DFT results

Crystal & Space group & Case & Functional & Remark & Result \\
\hline
Hf$_{3}$Sb & No. 82 & - & DFT-r2SCAN & metallic, and in good metals electrons carry most of the heat & Pugh's ratio B/G 2.16; longitudinal sound velocity 4.01 km s⁻¹; transverse elastic wave velocity v$_{t}$ 2.14 km s⁻¹; average acoustic velocity 2.39 km s⁻¹; Debye temperature 254 K; amorphous limit of the lattice thermal conductivity 0.58 W/(m·K) \\
SnGeVO6 & P42nm & - & r2SCAN+U shifted to the HSE06 gap & - & refractive index for 589 nm light polarised normal to the c axis 2.19; refractive index along the c axis at 589 nm 2.29 \\
Ba$_{2}$SrIn$_{2}$As$_{4}$ & No. 12 & - & r2SCAN and r2SCAN+rVV10 & - & highest infrared-active longitudinal optical mode frequency 231 cm⁻¹ \\
Sc2AgSn & Fm-3m & - & TPSS & - & formation enthalpy -0.5 eV atom⁻¹ \\
C$_{5}$H$_{5}$AlBr$_{3}$N & No. 14 & - & r2SCAN+rVV10 & - & mean Bader atomic volume of nitrogen 14.1 Å³; mean Bader atomic volume of hydrogen 6.3 Å³; mean Bader atomic volume of aluminum 4.9 Å³; mean Bader atomic volume of carbon 11.2 Å³; mean Bader atomic volume of bromine 42.2 Å³ \\
MgMnInO4 & P4122 & - & r2SCAN+U & - & DOS effective mass m$_{d}$* of the conduction band 2.2 m_e; N$_{C}$ (300 K) 8.1e+19 cm⁻³; CB1–CB2 separation within the CBM spin channel 0.00 eV; hole effective mass m$_{p}$* 11 m_e; density-of-states mass m$_{d}$* for holes 16 m_e; 300 K effective density of valence-band states N$_{V}$ 1.6e+21 cm⁻³ \\
CaScPt$_{2}$Ga$_{2}$(11$\bar{2}$0) surface & No. 164 & film 6.6 angstroms in thickness & DFT-PBEsol & - & DOS within ~0.2 eV of E$_{F}$ 0.973 states/eV per atom \\
LiMg$_{2}$Tl & No. 225 & holes & r2SCAN + spin-orbit coupling & The undoped crystal's own electrons and holes change the coefficient by 10 μV/K or more up to 10²¹ per cm³ at 300 K, up to 10²¹ at 600 K and up to 10²¹ at 900 K, and the second set's often at heavier doping and lower temperature too. Those values, of which some even have their sign reversed, hang on the overlap, and on giving electrons and holes the same relaxation time. r2SCAN can close a real gap. HSE06 gives these bands no gap & thermopower at 900 K for a doping level of 1e+18 cm⁻³ -12 μV K⁻¹; thermopower at 900 K for a doping level of 1e+19 cm⁻³ -12 μV K⁻¹; thermopower at 900 K for a doping level of 1e+20 cm⁻³ -11 μV K⁻¹; thermopower at 900 K for a doping level of 1e+21 cm⁻³ 0 μV K⁻¹ \\
Fe$_{4}$Ir$_{3}$Ga & No. 166 & - & DFT-r2SCAN & - & D$_{calc}$ 13.58 g/cm^3; cohesive energy per atom 5.59 eV atom⁻¹; total DOS at the Fermi energy 0.411 per eV per atom \\
Ti$_{3}$Pt$_{4}$Bi$_{4}$ & No. 121 & - & DFT-r2SCAN & - & formation energy relative to the convex hull 50 meV per atom; cohesive energy per atom 4.77 eV atom⁻¹; D$_{calc}$ 11.64 g/cm^3; energy of formation including the spin-orbit interaction -0.525 eV atom⁻¹ \\
Ti$_{2}$VC$_{3}$ & No. 164 & - & DFT-HSE06 & - & lowest optical-branch frequency at the BZ center (negative for an imaginary mode) 188.3 cm⁻¹ \\
Cs$_{2}$MnVBr$_{6}$ & No. 225 & - & r2SCAN+U+rVV10 & - & Br NQR frequency ν$_{NQR}$ (highest line) 87.3 MHz \\